First-principles data

* tetragonal NaAlSe$_{2}$ (I4/mcm), conduction electrons: HSE06+SOC thermopower at room temperature for a doping level of 1e+18 cm⁻³ -292 μV/K, thermopower at room temperature for a doping level of 1e+19 cm⁻³ -119 μV/K, thermopower at room temperature for a doping level of 1e+20 cm⁻³ -31 μV/K
* orthorhombic BaPdAs$_{2}$ (Cmcm), positive charge carriers (holes): r²SCAN+SOC (remark: The undoped crystal's own electrons and holes change the coefficient by 10 μV/K or more up to 10²¹ per cm³ at 300 K, up to 10²¹ at 600 K and up to 10²¹ at 900 K, and the second set's often at heavier doping and lower temperature too. Those values, of which some even have their sign reversed, hang on the overlap, and on giving electrons and holes the same relaxation time. r2SCAN can close a real gap) thermopower at room temperature for a doping level of 1e+21 cm⁻³ 2 μV/K
* triclinic Ag$_{2}$Te$_{4}$O$_{11}$ (P$\bar{1}$), positive charge carriers (holes): r²SCAN+SOC (remark: The holes are so heavy that they may hop rather than move in bands, which the calculation assumes) thermopower at room temperature for a doping level of 1e+18 cm⁻³ 744 μV/K, thermopower at room temperature for a doping level of 1e+19 cm⁻³ 546 μV/K, thermopower at room temperature for a doping level of 1e+20 cm⁻³ 347 μV/K, thermopower at room temperature for a doping level of 1e+21 cm⁻³ 141 μV/K
* rhombohedral BaZr(BO$_{3}$)$_{2}$ (R$\bar{3}$c), positive charge carriers (holes): HSE06+SOC thermopower at room temperature for a doping level of 1e+18 cm⁻³ 646 μV/K, thermopower at room temperature for a doping level of 1e+19 cm⁻³ 448 μV/K, thermopower at room temperature for a doping level of 1e+20 cm⁻³ 254 μV/K, thermopower at room temperature for a doping level of 1e+21 cm⁻³ 88 μV/K
* orthorhombic BaB$_{2}$Se$_{6}$ (Cmce), positive charge carriers (holes): r²SCAN+SOC thermopower at room temperature for a doping level of 1e+18 cm⁻³ 462 μV/K, thermopower at room temperature for a doping level of 1e+19 cm⁻³ 269 μV/K, thermopower at room temperature for a doping level of 1e+20 cm⁻³ 113 μV/K, thermopower at room temperature for a doping level of 1e+21 cm⁻³ 40 μV/K
* SeS (C2), electrons: r²SCAN+SOC thermopower at room temperature for a doping level of 1e+18 cm⁻³ -591 μV/K, thermopower at room temperature for a doping level of 1e+19 cm⁻³ -395 μV/K, thermopower at room temperature for a doping level of 1e+20 cm⁻³ -216 μV/K, thermopower at room temperature for a doping level of 1e+21 cm⁻³ -73 μV/K
* Cu2CdGeTe3S (Cm), electrons: HSE06+SOC thermopower at room temperature for a doping level of 1e+18 cm⁻³ -324 μV/K, thermopower at room temperature for a doping level of 1e+19 cm⁻³ -155 μV/K, thermopower at room temperature for a doping level of 1e+20 cm⁻³ -51 μV/K
* perovskite BaZrS$_{3}$ (Pnma), positive charge carriers (holes): HSE06+SOC thermopower at room temperature for a doping level of 1e+18 cm⁻³ 558 μV/K, thermopower at room temperature for a doping level of 1e+19 cm⁻³ 370 μV/K, thermopower at room temperature for a doping level of 1e+20 cm⁻³ 226 μV/K, thermopower at room temperature for a doping level of 1e+21 cm⁻³ 104 μV/K
* cubic Ba$_{2}$YAuO$_{6}$ (Fm$\bar{3}$m), conduction electrons: r²SCAN+SOC thermopower at room temperature for a doping level of 1e+18 cm⁻³ -648 μV/K, thermopower at room temperature for a doping level of 1e+19 cm⁻³ -449 μV/K, thermopower at room temperature for a doping level of 1e+20 cm⁻³ -252 μV/K, thermopower at room temperature for a doping level of 1e+21 cm⁻³ -81 μV/K
* tetragonal Pt$_{5}$GaP (P4/mmm), positive charge carriers (holes): HSE06+SOC thermopower at room temperature for a doping level of 1e+18 cm⁻³ 1 μV/K, thermopower at room temperature for a doping level of 1e+19 cm⁻³ 1 μV/K, thermopower at room temperature for a doping level of 1e+20 cm⁻³ 2 μV/K, thermopower at room temperature for a doping level of 1e+21 cm⁻³ 6 μV/K
* monoclinic Cu$_{2}$HgGeTe$_{2}$Se$_{2}$ (C2), conduction electrons: r²SCAN+SOC (remark: The undoped crystal's own electrons and holes change the coefficient by 10 μV/K or more up to 10¹⁹ per cm³ at 300 K, up to 10¹⁹ at 600 K and up to 10²⁰ at 900 K, and the second set's often at heavier doping and lower temperature too. Those values hang on the overlap, and on giving electrons and holes the same relaxation time. r2SCAN can close a real gap. HSE06 gives these bands a gap of 0.34 eV) thermopower at room temperature for a doping level of 1e+18 cm⁻³ -65 μV/K, thermopower at room temperature for a doping level of 1e+19 cm⁻³ -102 μV/K, thermopower at room temperature for a doping level of 1e+20 cm⁻³ -51 μV/K
* monoclinic Sn$_{3}$Se$_{2}$S$_{2}$ (C2/m), conduction electrons: r²SCAN+SOC (remark: The undoped crystal's own electrons and holes change the coefficient by 10 μV/K or more up to 10¹⁸ per cm³ at 600 K and up to 10¹⁹ at 900 K, and the second set's often at heavier doping and lower temperature too. Those values hang on the gap, and on giving electrons and holes the same relaxation time. r2SCAN usually makes a gap too narrow. HSE06 gives these bands a gap of 0.94 eV) thermopower at room temperature for a doping level of 1e+18 cm⁻³ -419 μV/K, thermopower at room temperature for a doping level of 1e+19 cm⁻³ -226 μV/K, thermopower at room temperature for a doping level of 1e+20 cm⁻³ -71 μV/K, thermopower at room temperature for a doping level of 1e+21 cm⁻³ -42 μV/K
* monoclinic LiLaP$_{4}$O$_{12}$ (C2/c), positive charge carriers (holes): r²SCAN+SOC (remark: The holes are so heavy that they may hop rather than move in bands, which the calculation assumes) thermopower at room temperature for a doping level of 1e+18 cm⁻³ 819 μV/K, thermopower at room temperature for a doping level of 1e+19 cm⁻³ 621 μV/K, thermopower at room temperature for a doping level of 1e+20 cm⁻³ 422 μV/K, thermopower at room temperature for a doping level of 1e+21 cm⁻³ 224 μV/K
* monoclinic BiNb$_{3}$O$_{9}$ (P2$_{1}$/m), conduction electrons: r²SCAN+SOC thermopower at room temperature for a doping level of 1e+18 cm⁻³ -599 μV/K, thermopower at room temperature for a doping level of 1e+19 cm⁻³ -403 μV/K, thermopower at room temperature for a doping level of 1e+20 cm⁻³ -219 μV/K, thermopower at room temperature for a doping level of 1e+21 cm⁻³ -79 μV/K
* tetragonal AgHg$_{2}$InS$_{4}$ (I$\bar{4}$2m), conduction electrons: r²SCAN+SOC (remark: The undoped crystal's own electrons and holes change the coefficient by 10 μV/K or more up to 10¹⁸ per cm³ at 600 K and up to 10¹⁹ at 900 K, and the second set's often at heavier doping and lower temperature too. Those values hang on the gap, and on giving electrons and holes the same relaxation time. r2SCAN usually makes a gap too narrow. HSE06 gives these bands a gap of 0.90 eV) thermopower at room temperature for a doping level of 1e+18 cm⁻³ -152 μV/K, thermopower at room temperature for a doping level of 1e+19 cm⁻³ -54 μV/K
* monoclinic MgZnS$_{2}$ (Cm), conduction electrons: HSE06+SOC thermopower at room temperature for a doping level of 1e+18 cm⁻³ -309 μV/K, thermopower at room temperature for a doping level of 1e+19 cm⁻³ -132 μV/K, thermopower at room temperature for a doping level of 1e+20 cm⁻³ -35 μV/K
* hexagonal antiperovskite Ba$_{3}$BiN, positive charge carriers (holes): HSE06+SOC thermopower at room temperature for a doping level of 1e+18 cm⁻³ 367 μV/K, thermopower at room temperature for a doping level of 1e+19 cm⁻³ 182 μV/K, thermopower at room temperature for a doping level of 1e+20 cm⁻³ 59 μV/K, thermopower at room temperature for a doping level of 1e+21 cm⁻³ 25 μV/K
* hexagonal YInSeS (P$\bar{6}$m2), positive charge carriers (holes): r²SCAN+SOC (remark: The undoped crystal's own electrons and holes change the coefficient by 10 μV/K or more up to 10¹⁸ per cm³ at 900 K, and the second set's often at heavier doping and lower temperature too. Those values hang on the gap, and on giving electrons and holes the same relaxation time. r2SCAN usually makes a gap too narrow. HSE06 gives these bands a gap of 1.16 eV) thermopower at room temperature for a doping level of 1e+18 cm⁻³ 347 μV/K, thermopower at room temperature for a doping level of 1e+19 cm⁻³ 164 μV/K, thermopower at room temperature for a doping level of 1e+20 cm⁻³ 46 μV/K
* Rb3Er(PO4)2 (P-3m1), holes: r²SCAN+SOC (remark: The holes are so heavy that they may hop rather than move in bands, which the calculation assumes) thermopower at room temperature for a doping level of 1e+18 cm⁻³ 794 μV/K, thermopower at room temperature for a doping level of 1e+19 cm⁻³ 596 μV/K, thermopower at room temperature for a doping level of 1e+20 cm⁻³ 398 μV/K, thermopower at room temperature for a doping level of 1e+21 cm⁻³ 201 μV/K
* tetragonal RbAl(NH$_{2}$)$_{4}$ (P4/n), positive charge carriers (holes): r²SCAN+SOC (remark: The holes are so heavy that they may hop rather than move in bands, which the calculation assumes) thermopower at room temperature for a doping level of 1e+18 cm⁻³ 761 μV/K, thermopower at room temperature for a doping level of 1e+19 cm⁻³ 563 μV/K, thermopower at room temperature for a doping level of 1e+20 cm⁻³ 364 μV/K, thermopower at room temperature for a doping level of 1e+21 cm⁻³ 166 μV/K
* orthorhombic SiO$_{2}$ (C222$_{1}$), conduction electrons: r²SCAN+SOC thermopower at room temperature for a doping level of 1e+18 cm⁻³ -418 μV/K, thermopower at room temperature for a doping level of 1e+19 cm⁻³ -226 μV/K, thermopower at room temperature for a doping level of 1e+20 cm⁻³ -74 μV/K
* trigonal Ba$_{3}$CaGe$_{2}$O$_{8}$ (P$\bar{3}$m1), conduction electrons: HSE06+SOC thermopower at room temperature for a doping level of 1e+18 cm⁻³ -375 μV/K, thermopower at room temperature for a doping level of 1e+19 cm⁻³ -187 μV/K, thermopower at room temperature for a doping level of 1e+20 cm⁻³ -56 μV/K
* Sr3Si2As4 (C2/c), holes: r²SCAN+SOC (remark: The undoped crystal's own electrons and holes change the coefficient by 10 μV/K or more up to 10¹⁸ per cm³ at 900 K, and the second set's often at heavier doping and lower temperature too. Those values hang on the gap, and on giving electrons and holes the same relaxation time. r2SCAN usually makes a gap too narrow. HSE06 gives these bands a gap of 1.47 eV) thermopower at room temperature for a doping level of 1e+18 cm⁻³ 501 μV/K, thermopower at room temperature for a doping level of 1e+19 cm⁻³ 313 μV/K, thermopower at room temperature for a doping level of 1e+20 cm⁻³ 175 μV/K, thermopower at room temperature for a doping level of 1e+21 cm⁻³ 64 μV/K
* trigonal K$_{3}$NaCr$_{2}$O$_{8}$, conduction electrons: HSE06+SOC (remark: The electrons are so heavy that they may hop rather than move in bands, which the calculation assumes) thermopower at room temperature for a doping level of 1e+18 cm⁻³ -761 μV/K, thermopower at room temperature for a doping level of 1e+19 cm⁻³ -562 μV/K, thermopower at room temperature for a doping level of 1e+20 cm⁻³ -364 μV/K, thermopower at room temperature for a doping level of 1e+21 cm⁻³ -166 μV/K